DFT results

compound; space group; system; observed; functional; remark; result
IrMgPt2; Cmmm; -; -; r2SCAN; -; resistivity times mean free path along worst axis 9.04 ×10⁻¹⁶ Ω m²
Mo2O8ScTl; P-3m1; -; -; r2SCAN+rVV10; -; formation energy -2.39 eV/atom
Sn; Pm-3m; -; -; r2SCAN; -; "electrons per atom (filled shells, Sn 5s) 1.5; band centre from the Fermi level (filled shells, Sn 5s) -7.01 eV; electrons per atom (filled shells, Sn 5p) 2.5; band centre from the Fermi level (filled shells, Sn 5p) -2.98 eV"
AuNaO2; Cmcm; -; -; HSE06; -; calculated band gap 2.77 eV
BaO5Ti2; Pnma; niobium at the titanium position, site 4c at 0.27 0.25 0.9; -; r2SCAN with HSE06 band edges; -; emission width at 300 K (hole capture at charge 0) 0.63 eV
As4Ga2MgSn; I-42m; arsenic monovacancy; -; r2SCAN+rVV10 with HSE06 band edges; -; "unpaired electrons (charge +1) 0.00; unpaired electrons (charge 0) 1; unpaired electrons (charge -1) 0.00"
Y4NiS3; P2/c; (111) surface, no spin; -; r2SCAN; -; work function 2.80 eV
Cl2Fe3MnPTe2; Pc; -; -; r2SCAN; the magnetic order is undecided; "largest atomic moment 4.45 μB; magnetisation 0.00 T; lead of parallel spins over the best other order -33 meV per magnetic atom"
GaIn3O6; Ia-3; sodium interstitial; -; the study of a defect (r2SCAN, against HSE06's band edges); -; "defect's formation energy in mid-gap, under the growth that favours it 0.74 eV; interstitial's formation energy in mid-gap, from its element -0.74 eV"
PRuSe; P2_1/c; -; -; HSE06 + spin-orbit coupling; -; "undoped Seebeck coefficient with scattering by density of states (600 K) 526 μV/K; undoped Seebeck coefficient with scattering by density of states (900 K) 360 μV/K"
TiAlH6; R-3; -; -; LDA; doubtful: it includes the strain energy of another functional's geometry; formation energy -0.05 eV/atom
Ag2Au3Pt2; C2/m; -; -; r2SCAN; -; "mean Bader basin volume (Pt) 17.1 Å³; mean Bader basin volume (Ag) 14.9 Å³; mean Bader basin volume (Au) 17.7 Å³"
BiGe2Sc6Te3; C2/m; -; -; r2SCAN; -; "shear modulus 43.9 GPa; Young's modulus 109 GPa; Poisson ratio 0.24; density 5.71 g/cm³; hydrostatic bulk modulus 69.0 GPa; universal anisotropy index 0.37"
Cs2FeO4; Pnma; -; -; r2SCAN+U; -; "bulk over shear modulus 2.11; longitudinal sound speed 3.12 km/s; transverse sound speed 1.68 km/s; mean sound speed 1.88 km/s; Debye temperature 203 K; minimum lattice thermal conductivity 0.47 W/(m K)"
YCu4Al; F-43m; -; -; MS2; -; density of states within about 0.2 eV of the Fermi level 0.129 states/eV per atom
AmLiO6SrTe; Pc; -; -; r2SCAN; -; formation energy -2.38 eV/atom
O8Po3Ti; Ia-3; -; -; HSEsol; -; "electronic permittivity 5.89; lowest optical vibration at Γ 60 cm⁻¹; highest vibration at Γ, with the longitudinal shift 799 cm⁻¹"
Ca0.125Sr0.875V4O9; P4/n; random alloy; -; r2SCAN+U; -; "mean nearest neighbour distances (Ca–O) 2.47 Å; mean nearest neighbour distances (Sr–O) 2.57 Å"
K3Ge(OH)S3·H2O; P-1; nitrogen at the oxygen position, site 2i at 0.46 0.51 0.21, in equilibrium with the phases into which the crystal would decompose; -; r2SCAN with HSE06 band edges; -; formation energy with Fermi level in mid gap 2.27 eV
Ru2S3Se; P2_1; -; -; r2SCAN; signs depend on the cell's orientation; "piezoelectric strain coefficient (d34) 0.3 pC/N; piezoelectric strain coefficient (d36) 0.2 pC/N"
MgRu2Si2; I4/mmm; -; -; r2SCAN; -; "electrons per atom (filled shells, Ru 4d) 7.7; band centre from the Fermi level (filled shells, Ru 4d) -2.38 eV; electrons per atom (filled shells, Si 3p) 2.9; band centre from the Fermi level (filled shells, Si 3p) -3.71 eV"
CoCrO8P2; P2_1/m; -; -; r2SCAN+U; -; "nearest neighbours (P–O) 1.51 Å; nearest neighbours (Co–O) 1.85 Å; nearest neighbours (Cr–O) 1.93 Å"
AlGa4P5; R3m; -; -; DD-r2SCANH; -; calculated smallest direct gap 2.794 eV
KLiZnO2; C2/m; at 300 K; -; r2SCAN; -; "lattice thermal conductivity within one 100 nm grain (a) 2.5 W/(m K); lattice thermal conductivity within one 100 nm grain (b) 5.2 W/(m K); lattice thermal conductivity within one 100 nm grain (c) 2.1 W/(m K)"
S; Cmcm; -; S (Fddd): refractive index = 2.038 (native sulphur); rev-vdW-DF2; -; "onset of strong absorption (10 per μm) 1.438 eV; reflectance at 589 nm 40.81 %; refractive index at 589 nm 3.932; extinction coefficient at 589 nm 1.500; refractive index at 193 nm 1.871; extinction coefficient at 193 nm 0.488"
Eu(TeO3)Cl; Pnma; -; -; r2SCAN; -; "mean Bader charge (Eu) 2.16 e; mean Bader charge (Te) 2.37 e; mean Bader charge (Cl) -0.76 e; mean Bader charge (O) -1.26 e"
ScTi2Co3; P4/mmm; (213) surface; -; r2SCAN; -; work function 3.54 eV
EuSi6; Cmcm; -; -; r2SCAN; -; "elastic constant (C11) 146 GPa; elastic constant (C12) 90.3 GPa; elastic constant (C13) 54.3 GPa; elastic constant (C22) 148 GPa; elastic constant (C23) 29.0 GPa; elastic constant (C33) 131 GPa"
Br2CY2; P-3m1; -; -; r2SCAN+rVV10; -; "electron mass (in the ab plane) 0.38 m_e; electron mass (along c) 2.5 m_e"
N2TiV; R-3m; +2.4% uniaxial strain along [11-20]; -; MS-PBEl; -; "density of states within about 0.2 eV of the Fermi level 0.532 states/eV per atom; mean Fermi velocity 4.591 10⁵ m/s"
CoO6PdSr2; P-1; -; -; r2SCAN+U; -; "elastic constant (C44) 41.0 GPa; elastic constant (C55) 34.4 GPa; elastic constant (C66) 44.6 GPa; elastic constant (C14) -1.8 GPa; elastic constant (C15) 8.5 GPa; elastic constant (C16) -0.3 GPa"
In2AlPSb2; P3m1; -; -; PET-OMat-S (machine-learned potential); -; "shear modulus (Hill average) 23.24 GPa; Young's modulus (Hill average) 59.47 GPa; elastic constant C11 78.89 GPa; elastic constant C12 29.76 GPa; elastic constant C13 23.53 GPa; elastic constant C33 93.22 GPa"